Computed values

SrAl2Te4 (space group I422)
functional: AM05
computed smallest direct gap: 1.554 eV

amorphous Sb23As7Ge7Te63
functional: r2SCAN+rVV10
remark: a learned potential made the glass
ρ: 5.75 g/cc

Sc4RhIr2 (space group R-3m)
functional: r2SCAN
electric field gradient Vzz at Rh: -1.22 ×10²¹ V/m²
Rh quadrupolar asymmetry parameter ηQ: 0.00

Bi5CuS8 (space group C2)
functional: r2SCAN
polar well depth ΔE per atom (upper bound): 11.5 meV/atom
energy difference ΔE (non-polar reference minus polar structure): 11.5 meV/atom

Cm(CO3)F (space group P-62m)
functional: r2SCAN
hole effective mass along c: 1.3 m₀

YAgZn (space group P-6m2)
functional: PBEsol
enthalpy of formation: -0.4 eV atom⁻¹

AgF (space group P63/mmc), holes
functional: r2SCAN + SOC
remark: The undoped crystal's own electrons and holes change the coefficient by 10 μV/K or more up to 10¹⁹ per cm³ at 300 K, up to 10²⁰ at 600 K and up to 10²¹ at 900 K, and the second set's often at heavier doping and lower temperature too. Those values, of which some even have their sign reversed, hang on the gap, and on giving electrons and holes the same relaxation time. r2SCAN usually makes a gap too narrow. HSE06 gives these bands a gap of 1.43 eV
Seebeck coefficient α for a doping density of 1e+18/cm³ at 600 K: -99 μV K⁻¹
Seebeck coefficient α for a doping density of 1e+19/cm³ at 600 K: -85 μV K⁻¹
Seebeck coefficient α for a doping density of 1e+20/cm³ at 600 K: 116 μV K⁻¹
Seebeck coefficient α for a doping density of 1e+21/cm³ at 600 K: 245 μV K⁻¹

Fe3Co3Ga2 (space group Pmmm)
functional: r2SCAN
μ0M: 1.50 T
spin polarisation at the Fermi level: -12 %

Nb5W4Mo (space group P4/mmm)
functional: r2SCAN
remark: metallic, and in good metals electrons carry most of the heat
K/μ: 3.08
longitudinal wave velocity: 5.18 km s⁻¹
transverse speed of sound: 2.46 km s⁻¹
vm: 2.77 km s⁻¹
ΘD: 322 K
amorphous limit of the lattice thermal conductivity: 0.86 W/m-K

Mn2CoGa (space group F-43m)
functional: HSE06
remark: doubtful
volume per atom: 15 Å^3/atom

X1-Ho2SiO5, for T = 600 K
functional: r2SCAN
size of cubic forces relative to harmonic forces in per cent for classical thermal motion: 19
four-phonon scattering as a percentage of all scattering of heat-carrying phonons: 18
coherence contribution to lattice thermal conductivity in percent: 41

HgAlInSe4 (space group I-4)
functional: PBEsol
stiffness matrix element C33: 45.09 GPa
stiffness matrix element C44: 25.35 GPa
Γ-point frequency of the computational cell's topmost phonon branch: 359.1 cm^-1
energy relative to the composition-weighted average of HgIn2Se4 and HgAl2Se4 in their I-4 forms: 0.948 meV/atom
Poisson's ratio (Hill): 0.282
speed of sound (longitudinal, polycrystalline): 3.063 km s⁻¹

AuAgSb (space group F-43m)
functional: PBEsol
remark: without LO-TO splitting
highest optical phonon frequency at Γ: 135 cm^-1

Rb2S3 (space group Cmc21), for T = 300 K
functional: r2SCAN+rVV10
heat-carrier mean free path (median): 14 nm
median phonon group velocity (heat-carrying modes): 1.7 km s⁻¹
median relaxation time τ of the heat carriers: 7.1 ps

Nb3Te2 (space group I4/mmm), uniaxial strain ε = -1.5% along [110]
functional: r2SCAN+D3(BJ)
mean ε_trans: 0.387 %

Nb2SSe3 (space group P3m1)
functional: LDA
computed band gap: 0.0 eV